DFT results

## film of Pt (001) on BaO (001)
r2SCAN+rVV10 results
vertical distance across the interface: 2.54 Å

## film of Cd (0001) on VC (110)
r2SCAN+rVV10 results
vertical distance across the interface: 2.32 Å

## film of Ni (001) on V-terminated V3Si (111)
r2SCAN+rVV10 results
vertical distance across the interface: 1.31 Å

## film of Ir (111) on NiSi (011)
r2SCAN+rVV10 results
vertical distance across the interface: 1.74 Å

## film of Au (001) on YAlO3 (001)
r2SCAN+rVV10 results
vertical distance across the interface: 2.15 Å

## film of In (101) on Li2SiO3 (100)
r2SCAN+rVV10 results
vertical distance across the interface: 2.63 Å

## Ta(110) on CoO-ended PtCoO2(01−11) (delafossite structure)
r2SCAN+rVV10 results
vertical distance across the interface: 1.23 Å

## Au(001) on CaTiO3(001) (orthorhombic perovskite structure)
r2SCAN+rVV10 results
vertical distance across the interface: 2.22 Å

## film of Ir (001) on Li2O (111)
r2SCAN+rVV10 results
vertical distance across the interface: 1.98 Å

## CuPd(110) on LiYF4(112) (scheelite structure)
r2SCAN+rVV10 results
vertical distance across the interface: 2.12 Å

## film of CoAl (110) on layered boron nitride-structured BN (0001)
r2SCAN+rVV10 results
vertical distance across the interface: 3.74 Å

## film of Ir (001) on Ca-terminated CaSnO3 (010)
r2SCAN+rVV10 results
vertical distance across the interface: 2.46 Å

## film of Ni (111) on Ti-terminated PbTiO3 (100)
r2SCAN+rVV10 results
vertical distance across the interface: 1.99 Å

## film of Pd (111) on anatase-structured TiO2 (001)
r2SCAN+rVV10 results
vertical distance across the interface: 1.97 Å

## film of Ir (001) on La-terminated La2SiO5 (010)
r2SCAN+rVV10 results
vertical distance across the interface: 2.09 Å

## Li(110) on Pb-ended PbTiO3(100) (tetragonal perovskite structure)
r2SCAN+rVV10 results
vertical distance across the interface: 2.41 Å

## film of Al (111) on OsB2 (110)
r2SCAN+rVV10 results
vertical distance across the interface: 1.81 Å

## Ir(001) on Si3N4(10−10) (β-silicon nitride structure)
r2SCAN+rVV10 results
vertical distance across the interface: 1.95 Å

## film of Al (111) on LaScO3 (100)
r2SCAN+rVV10 results
vertical distance across the interface: 2.10 Å

## Sn(100) on PbWO4(101) (scheelite structure)
r2SCAN+rVV10 results
vertical distance across the interface: 2.57 Å

## film of Ni (111) on NaTaO3 (001)
r2SCAN+rVV10 results
vertical distance across the interface: 1.56 Å